DFT results

When SC16 gallium(III) arsenide is calculated with r2SCAN, the ε_2 at 0.5 eV excluding the intraband (Drude) term is 3.6, the ε_2 at 0.75 eV excluding the intraband (Drude) term is 3.0, the ε_2 at 1 eV excluding the intraband (Drude) term is 2.7, the ε_2 at 1.25 eV excluding the intraband (Drude) term is 2.9, the ε_2 at 1.5 eV excluding the intraband (Drude) term is 3.8 and the ε_2 at 2 eV excluding the intraband (Drude) term is 7.9.
When tetragonal Ge3 Pd4 Si1 Sr2 (P-4m2) is calculated with r2SCAN, the ε_2 at 3 eV excluding the intraband (Drude) term is 4.3 and the ε_2 at 5 eV excluding the intraband (Drude) term is 6.6.
We ran r2SCAN on rhombohedral Ag4 La1 Mg2 Y1 (R-3m) and found that its ε_2 at 0.5 eV excluding the intraband (Drude) term is 49, its ε_2 at 0.75 eV excluding the intraband (Drude) term is 24, its ε_2 at 1 eV excluding the intraband (Drude) term is 19, its ε_2 at 1.25 eV excluding the intraband (Drude) term is 16, its ε_2 at 1.5 eV excluding the intraband (Drude) term is 16 and its ε_2 at 2 eV excluding the intraband (Drude) term is 11.
We ran r2SCAN on tetragonal Pd4 Pt4 Sn1 (I4/mmm) and found that its ε_2 at 0.5 eV excluding the intraband (Drude) term is 118, its ε_2 at 0.75 eV excluding the intraband (Drude) term is 67, its ε_2 at 1 eV excluding the intraband (Drude) term is 47, its ε_2 at 1.25 eV excluding the intraband (Drude) term is 35, its ε_2 at 1.5 eV excluding the intraband (Drude) term is 27 and its ε_2 at 2 eV excluding the intraband (Drude) term is 20.
When hexagonal Al1 Zn1 Zr1 (P-6m2) is calculated with r2SCAN, the ε_2 at 3 eV excluding the intraband (Drude) term is 13 and the ε_2 at 5 eV excluding the intraband (Drude) term is 12.
When monoclinic Hf2 N4 Ti1 Zr1 (P2/m) is calculated with r2SCAN, the ε_2 at 3 eV excluding the intraband (Drude) term is 1.5 and the ε_2 at 5 eV excluding the intraband (Drude) term is 3.9.
When orthorhombic Ir1 Sc1 Zr1 (Pnma) is calculated with r2SCAN, the ε_2 at 0.5 eV excluding the intraband (Drude) term is 53, the ε_2 at 0.75 eV excluding the intraband (Drude) term is 29, the ε_2 at 1 eV excluding the intraband (Drude) term is 23, the ε_2 at 1.25 eV excluding the intraband (Drude) term is 21, the ε_2 at 1.5 eV excluding the intraband (Drude) term is 20 and the ε_2 at 2 eV excluding the intraband (Drude) term is 17.
When CaCu2 (C2/m) is calculated with r2SCAN, the ε_2 at 3 eV excluding the intraband (Drude) term is 6.9 and the ε_2 at 5 eV excluding the intraband (Drude) term is 3.7.
We ran r2SCAN on tetragonal Au1 Rh2 Sn2 (P4/mbm) and found that its ε_2 at 0.5 eV excluding the intraband (Drude) term is 27, its ε_2 at 0.75 eV excluding the intraband (Drude) term is 34, its ε_2 at 1 eV excluding the intraband (Drude) term is 18, its ε_2 at 1.25 eV excluding the intraband (Drude) term is 14, its ε_2 at 1.5 eV excluding the intraband (Drude) term is 15 and its ε_2 at 2 eV excluding the intraband (Drude) term is 16.
We ran r2SCAN on Mg5Rh4Au (P4/mmm) and found that its ε_2 at 3 eV excluding the intraband (Drude) term is 7.7 and its ε_2 at 5 eV excluding the intraband (Drude) term is 4.8.
We ran r2SCAN on cubic Fe2 Mn1 Sb1 (Fm-3m) and found that its ε_2 at 3 eV excluding the intraband (Drude) term is 12 and its ε_2 at 5 eV excluding the intraband (Drude) term is 9.2.
We ran r2SCAN on tetragonal Ag2 Au1 In1 Mg2 Sc2 (P-4m2) and found that its ε_2 at 3 eV excluding the intraband (Drude) term is 12 and its ε_2 at 5 eV excluding the intraband (Drude) term is 8.4.
When orthorhombic Mg2 Pt5 Sb1 (Pbam) is calculated with r2SCAN, the ε_2 at 3 eV excluding the intraband (Drude) term is 12 and the ε_2 at 5 eV excluding the intraband (Drude) term is 6.6.
We ran r2SCAN on tetragonal Cu1 Mn1 Ni2 (P4/mmm) and found that its ε_2 at 0.5 eV excluding the intraband (Drude) term is 23, its ε_2 at 0.75 eV excluding the intraband (Drude) term is 20, its ε_2 at 1 eV excluding the intraband (Drude) term is 23, its ε_2 at 1.25 eV excluding the intraband (Drude) term is 25, its ε_2 at 1.5 eV excluding the intraband (Drude) term is 24 and its ε_2 at 2 eV excluding the intraband (Drude) term is 17.
When monoclinic Ag2 As4 Sr3 (C2/m) is calculated with r²SCAN+rVV10, the ε_2 at 3 eV excluding the intraband (Drude) term is 13 and the ε_2 at 5 eV excluding the intraband (Drude) term is 5.7.
When monoclinic Ca1 Mg3 Sn2 (C2/m) is calculated with r2SCAN, the ε_2 at 3 eV excluding the intraband (Drude) term is 18 and the ε_2 at 5 eV excluding the intraband (Drude) term is 4.0.
We ran r2SCAN on CaAl2Si2 (P63/mmc) and found that its ε_2 at 3 eV excluding the intraband (Drude) term is 26 and its ε_2 at 5 eV excluding the intraband (Drude) term is 9.7.
We ran r2SCAN on orthorhombic Ga4 Ge4 La3 (Immm) and found that its ε_2 at 3 eV excluding the intraband (Drude) term is 16 and its ε_2 at 5 eV excluding the intraband (Drude) term is 7.4.
We ran r2SCAN on Li4CoH6 (P4/mnc) and found that its ε_2 at 3 eV excluding the intraband (Drude) term is 1.3 and its ε_2 at 5 eV excluding the intraband (Drude) term is 1.2.
When Ti2MnIr (P4/mmm) is calculated with r2SCAN, the ε_2 at 0.5 eV excluding the intraband (Drude) term is 20, the ε_2 at 0.75 eV excluding the intraband (Drude) term is 15, the ε_2 at 1 eV excluding the intraband (Drude) term is 22, the ε_2 at 1.25 eV excluding the intraband (Drude) term is 26, the ε_2 at 1.5 eV excluding the intraband (Drude) term is 31 and the ε_2 at 2 eV excluding the intraband (Drude) term is 46.
When orthorhombic Ag2 La1 (Imma) is calculated with r2SCAN, the ε_2 at 0.5 eV excluding the intraband (Drude) term is 93, the ε_2 at 0.75 eV excluding the intraband (Drude) term is 47, the ε_2 at 1 eV excluding the intraband (Drude) term is 43, the ε_2 at 1.25 eV excluding the intraband (Drude) term is 34, the ε_2 at 1.5 eV excluding the intraband (Drude) term is 19 and the ε_2 at 2 eV excluding the intraband (Drude) term is 9.1.
When YFe2Al2B (P4/mmm) is calculated with r2SCAN, the ε_2 at 0.5 eV excluding the intraband (Drude) term is 60, the ε_2 at 0.75 eV excluding the intraband (Drude) term is 47, the ε_2 at 1 eV excluding the intraband (Drude) term is 28, the ε_2 at 1.25 eV excluding the intraband (Drude) term is 21, the ε_2 at 1.5 eV excluding the intraband (Drude) term is 17 and the ε_2 at 2 eV excluding the intraband (Drude) term is 13.
We ran r2SCAN on monoclinic Au1 Sr2 Zn2 (C2/m) and found that its ε_2 at 3 eV excluding the intraband (Drude) term is 4.4 and its ε_2 at 5 eV excluding the intraband (Drude) term is 3.5.
We ran r2SCAN on tetragonal Ga2 In1 Ni9 (P4/mmm) and found that its ε_2 at 3 eV excluding the intraband (Drude) term is 9.1 and its ε_2 at 5 eV excluding the intraband (Drude) term is 7.3.
We ran r2SCAN on tetragonal Al1 Cr1 Fe2 (P4mm) and found that its ε_2 at 0.5 eV excluding the intraband (Drude) term is 90, its ε_2 at 0.75 eV excluding the intraband (Drude) term is 67, its ε_2 at 1 eV excluding the intraband (Drude) term is 46, its ε_2 at 1.25 eV excluding the intraband (Drude) term is 38, its ε_2 at 1.5 eV excluding the intraband (Drude) term is 32 and its ε_2 at 2 eV excluding the intraband (Drude) term is 25.
We ran r2SCAN on BaCaMg (P4/nmm) and found that its ε_2 at 3 eV excluding the intraband (Drude) term is 2.6 and its ε_2 at 5 eV excluding the intraband (Drude) term is 2.3.
When tetragonal Ir4 Sb3 Sr2 Zn1 (P-4m2) is calculated with r2SCAN, the ε_2 at 3 eV excluding the intraband (Drude) term is 9.4 and the ε_2 at 5 eV excluding the intraband (Drude) term is 5.9.
We ran r2SCAN on tetragonal B1 Co1 Mg1 (P4/nmm) and found that its ε_2 at 3 eV excluding the intraband (Drude) term is 9.3 and its ε_2 at 5 eV excluding the intraband (Drude) term is 9.2.
We ran r2SCAN on tetragonal Mg3 Pd4 Si1 (I4/mmm) and found that its ε_2 at 0.5 eV excluding the intraband (Drude) term is 67, its ε_2 at 0.75 eV excluding the intraband (Drude) term is 23, its ε_2 at 1 eV excluding the intraband (Drude) term is 17, its ε_2 at 1.25 eV excluding the intraband (Drude) term is 9.9, its ε_2 at 1.5 eV excluding the intraband (Drude) term is 6.4 and its ε_2 at 2 eV excluding the intraband (Drude) term is 5.0.
We ran r2SCAN on La3Zn2Ga (Cmmm) and found that its ε_2 at 0.5 eV excluding the intraband (Drude) term is 41, its ε_2 at 0.75 eV excluding the intraband (Drude) term is 27, its ε_2 at 1 eV excluding the intraband (Drude) term is 36, its ε_2 at 1.25 eV excluding the intraband (Drude) term is 38, its ε_2 at 1.5 eV excluding the intraband (Drude) term is 32 and its ε_2 at 2 eV excluding the intraband (Drude) term is 23.
When orthorhombic Nb3 Ni3 Rh2 (Pmmm) is calculated with r2SCAN, the ε_2 at 0.5 eV excluding the intraband (Drude) term is 53, the ε_2 at 0.75 eV excluding the intraband (Drude) term is 52, the ε_2 at 1 eV excluding the intraband (Drude) term is 52, the ε_2 at 1.25 eV excluding the intraband (Drude) term is 61, the ε_2 at 1.5 eV excluding the intraband (Drude) term is 51 and the ε_2 at 2 eV excluding the intraband (Drude) term is 36.
We ran r2SCAN on CsPdH3 (P63/mmc) and found that its ε_2 at 3 eV excluding the intraband (Drude) term is 0.26 and its ε_2 at 5 eV excluding the intraband (Drude) term is 1.6.